{"formula": "ZnS", "sg": "P3m1, trigonal", "xc": "PBEsol", "volume of the unit cell (Z = 8) [Å³]": 307.5}
{"formula": "KSrSbO₃", "sg": "R3m, rhombohedral", "xc": "r²SCAN+rVV10", "volume of the unit cell (hexagonal axes, Z = 3) [Å³]": 354.6}
{"formula": "Al₃As₂Sb", "sg": "Pmn2₁, orthorhombic", "xc": "LDA", "unit cell volume [Å³]": 290.6, "number of atoms in the cell": 12}
{"formula": "Sr₂RuSe₄", "sg": "I4/mmm, tetragonal", "xc": "r2SCAN", "unit cell volume [Å³]": 369.1, "number of atoms in the cell": 14, "volume per atom [Å³]": 26.37}
{"formula": "BaCaGa₈", "sg": "Cmmm, orthorhombic", "xc": "PBE", "unit cell volume [Å³]": 444.1, "number of formula units Z": 2}
{"formula": "W₃Co₂Al₃", "sg": "P6̄2m, hexagonal", "xc": "vdW-DF3-opt2", "unit cell volume (Z = 1) [Å³]": 114.4}
{"formula": "B1 LaAs", "xc": "PBEsol", "unit cell volume (Z = 4) [Å³]": 230.0}
{"formula": "Cu₂HgSiSTe₂Se", "sg": "Cm, monoclinic", "xc": "PBEsol", "volume of the conventional unit cell [Å³]": 380.0, "number of formula units Z": 2}